Cu2Be13Te14 (space group P3m1, trigonal); r²SCAN+rVV10, harmonic, at constant volume; r2SCAN harmonic phonon heat capacity at 298 K 609 J/(mol K)
MgBeTe2 (space group I-42d); r²SCAN+rVV10, harmonic, at constant volume; r2SCAN harmonic phonon heat capacity at 298 K 88.8 J/(mol K)
PdIn2 (space group Fm-3m, cubic); r²SCAN, harmonic, at constant volume; r2SCAN harmonic phonon heat capacity at 298 K 72.9 J/(mol K)
Ca5Sm2Rh (space group R-3m); r²SCAN+rVV10, harmonic, at constant volume; r2SCAN harmonic phonon heat capacity at 298 K 194.4 J/(mol K)